Q: What does r2SCAN give for trigonal GaCu₄Pd₇ (P3̄m1, trigonal)?
A: The mean Bader basin volume (Pd) is 15.6 Å³, the mean Bader basin volume (Cu) is 11.1 Å³ and the mean Bader basin volume (Ga) is 11.0 Å³.

Q: What does BEEF-vdW give for CaEu2Ag2 (R-3)?
A: The calculated band gap is 0.00 eV.

Q: What does r²SCAN+rVV10 give for K2S2 (P63/mmc)?
A: The distance to the next valence band is 0.00 eV.

Task: estimate the r²SCAN+rVV10 result for Pm-3m SrTiO3(110) on P212121 Ag2GeO3(001).
Answer: work of separation 1.34 J/m², shortest distance across 2.03 Å and interface dipole 0.242 eV

Q: What does r2SCAN give for tetragonal PdNi₂Ta (I4/mmm, tetragonal)?
A: The interband ε2 (0.5 eV) is 2.0, the interband ε2 (0.75 eV) is 10, the interband ε2 (1 eV) is 17, the interband ε2 (1.25 eV) is 21, the interband ε2 (1.5 eV) is 26 and the interband ε2 (2 eV) is 30.

Q: What does r²SCAN+rVV10 give for orthorhombic C₆H₈MnN₂O₄S (Cmcm, orthorhombic)?
A: The largest spin moment within a sphere is 4.15 μB.

Task: estimate the r²SCAN+rVV10 result for MgSb (Pbca).
Answer: field gradient Vzz (Mg) 0.74 ×10²¹ V/m², field gradient's asymmetry (Mg) 0.28, quadrupole coupling size (Mg) 3.57 MHz, highest NQR line (Mg) 1.06 MHz, field gradient Vzz (Sb) 41.4 ×10²¹ V/m² and field gradient's asymmetry (Sb) 0.07

Task: estimate the r2SCAN result for the (110) surface of monoclinic SnBaGeO₅ (C2/c, monoclinic) (outermost layer O, subsurface Ba).
Answer: outer atoms move out from slab middle (O) -0.36 Å

Q: What does r2SCAN give for YZrCu4 (Pmmm)?
A: The wavelength (dip in reflectance) is 460 nm and the reflectance (dip in reflectance) is 43 %.

Task: estimate the PBEsol result for Ca2Pd3Ga (R-3m).
Answer: volume 18.3 Å³ per atom

Q: What does HSE06 give for the (0001) surface of CaMg2Bi2 (P-3m1) (ending in Mg over Bi, from the bulk band edges)?
A: The surface ionization energy is 3.71 eV.

Task: estimate the r²SCAN with HSE06 band edges result for O_N in cubic Zn₄P₆N₁₂S (I4̄3m, cubic).
Answer: transition level above valence band (+1/-1) 4.07 eV and transition level below conduction band (+1/-1) 1.75 eV